DFT results

Q: What does WC give for a neutral vacant Hf site (Va$_{Hf}$) (site 2 of 2) in Hf$_3$Rh$_2$NiInAl$_2$ (space group Cm, #8) (27-atom supercell, referenced to the pure elements) (remark: doubtful: it includes the strain energy of another functional's geometry)?
A: The E$_{form}$ is 3.4 eV.

Task: estimate the optB86b-vdW result for a neutral As antisite on the Sb site (As$_{Sb}$) (site 4 of 4) in In$_5$AlAs$_2$Sb$_4$ (space group P1, #1) (36-atom supercell, referenced to the pure elements) (remark: doubtful: it includes the strain energy of another functional's geometry).
Answer: E$_{form}$ -0.3 eV

Task: estimate the r2SCAN result for a neutral Ge-on-Si antisite in Ta4C2SiGe (space group P-6m2) (32-atom cell, from the pure elements).
Answer: E$_{form}$ 0.2 eV

Q: What does LDA give for a neutral S antisite on the Sn site (S$_{Sn}$) (site 3 of 3) in Sn$_3$GeSSe$_7$ (space group P3m1, #156) (48-atom supercell, referenced to the pure elements)?
A: The E$_{form}$ is 1.6 eV.

Q: What does r2SCAN give for a neutral interstitial N atom (N$_{i}$) in BaSrRhGe (space group R3m, #160) (28-atom supercell, referenced to the pure elements) (remark: doubtful)?
A: The E$_{form}$ is 0.2 eV.

Task: estimate the MS2 result for a neutral Nb antisite on the Y site (Nb$_{Y}$) in Y$_2$TiNbGe$_2$ (space group P$\bar{4}$m2, #115) (24-atom supercell, referenced to the pure elements) (remark: doubtful: it includes the strain energy of another functional's geometry).
Answer: E$_{form}$ 1.4 eV

Task: estimate the PBEsol result for a neutral vacant S site (Va$_{S}$) in indium(I) sulfide (In$_2$S) (space group R$\bar{3}$m, #166) (supercell of 24 atoms, under indium-rich conditions).
Answer: E$_{form}$ 0.6 eV

Q: What does HSE06 give for a neutral vacant Pd site (Va$_{Pd}$) (12-fold site) in Pd$_5$SnSe (space group P4/mmm, #123) (28-atom supercell, referenced to the pure elements) (remark: doubtful: it includes the strain energy of another functional's geometry)?
A: The E$_{form}$ is 1.4 eV.